First-principles data

Within r2SCAN, tetragonal Ti2HfC2N (I4mm, no. 107) is found to have a lowest zone-centre optic mode frequency (negative when imaginary) of 181.9 cm^-1.

Within r2SCAN+rVV10, monoclinic LuScW2N6 (Pc, no. 7) (gap: HSE06, wavelength: 800, thickness: 500) is found to have a computed EP at the smallest direct gap of 0.50 eV.

Within r2SCAN, cubic Ta2MoRh (Fm-3m, no. 225) is found to have a ρ_calc of 14.37 g/cc, an E_coh of 7.08 eV/atom and a N(EF) of 0.81 per eV per atom.

tetragonal CaHo3Ni4B16 (I-4m2, no. 119) was studied in PBEsol, where its heat of formation equals -0.6 eV/atom.

tetragonal MgAg (I41/amd, no. 141) was studied in phonons alone in PBEsol, at 300 K, where its electron mean free path λ (300 K) equals 29.4 nm.

Within r2SCAN, rhombohedral Sc2InC (R-3m, no. 166) is found to have an E_compound − E_competing phases of 6 meV atom⁻¹ and a N(EF) of 0.27 per eV per atom.

Within PET-OMat-S+D3(BJ) (machine-learned potential), a 2D sheet of monoclinic VSn4S10 (C2/m, no. 12) (1L) is found to have a cleavage energy Ecl of 0.3 J/m2.

Within r2SCAN, CsIn(CO3)2 (R-3c) is found to have a heat of formation of -1.7 eV/atom.

tetragonal BeZnSe2 (P-4m2, no. 115) was studied in PBEsol, where its polycrystalline transverse sound velocity equals 2.782 km/s and its elastic Debye temperature θD equals 342.8 K.

Within r2SCAN+U, triclinic Na2Ni3O6(O2) (P-1, no. 2) is found to have a ρ_calc of 3.54 g/cc and a N(EF) of 0.36 per eV per atom.

cubic MgNiP (F-43m, no. 216) was studied in PBEsol, where its heat of formation equals -0.5 eV/atom.

Within MACE-MPA-0+D3(BJ) (machine-learned potential), rhombohedral ZnCSe3 (R-3c, no. 167) is found to have a lowest zone-centre optic mode frequency (negative when imaginary) of -30.73 cm^-1.